With DFT-r2SCAN, we obtain for PtVS2 (R-3m) a colour CIELAB (L*) of 78, a colour CIELAB (a*) of 0.00, a colour CIELAB (b*) of 6 and a colour CIELAB (C*) of 6. Calculations on La3Pt4Al4 (Immm) with DFT-r2SCAN yield a colour CIELAB (L*) of 75, a colour CIELAB (a*) of 4, a colour CIELAB (b*) of 3 and a colour CIELAB (C*) of 5. Calculations on hexagonal Zr3Mn2In3 (P-62m, no. 189) with DFT-r2SCAN yield a colour CIELAB (L*) of 76, a colour CIELAB (a*) of 0.00, a colour CIELAB (b*) of 2 and a colour CIELAB (C*) of 2. Calculations on orthorhombic CaRhAs2 (Pnma, no. 62) with DFT-r2SCAN yield a colour CIELAB (L*) of 74, a colour CIELAB (a*) of -3, a colour CIELAB (b*) of 2 and a colour CIELAB (C*) of 4. With DFT-r2SCAN, we obtain for SrAuZn (P-6m2) a colour CIELAB (L*) of 79, a colour CIELAB (a*) of -1, a colour CIELAB (b*) of -4 and a colour CIELAB (C*) of 4. With DFT-r2SCAN, we obtain for orthorhombic Hf2GaGe3 (Amm2, no. 38) a colour CIELAB (L*) of 79, a colour CIELAB (a*) of -1, a colour CIELAB (b*) of 1 and a colour CIELAB (C*) of 1. Calculations on Y3Te2Se (I4/mmm) with r2SCAN+rVV10 yield a colour CIELAB (L*) of 66, a colour CIELAB (a*) of 18, a colour CIELAB (b*) of 35 and a colour CIELAB (C*) of 40. With DFT-r2SCAN, we obtain for orthorhombic Ru2SnP (Pmmn, no. 59) a colour CIELAB (L*) of 72, a colour CIELAB (a*) of 2, a colour CIELAB (b*) of 1 and a colour CIELAB (C*) of 3. With DFT-r2SCAN, we obtain for Ru2Ga (I4/mmm) a colour CIELAB (L*) of 81, a colour CIELAB (a*) of 1, a colour CIELAB (b*) of -4 and a colour CIELAB (C*) of 4. Calculations on PdPtZn (Pm) with DFT-r2SCAN yield a colour CIELAB (L*) of 83, a colour CIELAB (a*) of 1, a colour CIELAB (b*) of 5 and a colour CIELAB (C*) of 5. With DFT-r2SCAN, we obtain for orthorhombic NbNiRuIr (Pmmm, no. 47) a colour CIELAB (L*) of 85, a colour CIELAB (a*) of -1, a colour CIELAB (b*) of 0.00 and a colour CIELAB (C*) of 1. Calculations on monoclinic Sr2Ni2Ge (C2/c, no. 15) with DFT-r2SCAN yield a colour CIELAB (L*) of 77, a colour CIELAB (a*) of 2, a colour CIELAB (b*) of 7 and a colour CIELAB (C*) of 7. Calculations on orthorhombic YAg3Ga (Pmmn, no. 59) with DFT-r2SCAN yield a colour CIELAB (L*) of 76, a colour CIELAB (a*) of 0.00, a colour CIELAB (b*) of -4 and a colour CIELAB (C*) of 4. Calculations on tetragonal Zr2InSb3 (P-4m2, no. 115) with DFT-r2SCAN yield a colour CIELAB (L*) of 73, a colour CIELAB (a*) of -1, a colour CIELAB (b*) of -5 and a colour CIELAB (C*) of 5. With DFT-r2SCAN, we obtain for Sc4MgRh3 (P4/mmm) a colour CIELAB (L*) of 67, a colour CIELAB (a*) of 8, a colour CIELAB (b*) of -2 and a colour CIELAB (C*) of 8. With DFT-r2SCAN, we obtain for orthorhombic La4Mg5Ge6 (Cmc2_1, no. 36) a colour CIELAB (L*) of 77, a colour CIELAB (a*) of 0.00, a colour CIELAB (b*) of 1 and a colour CIELAB (C*) of 1.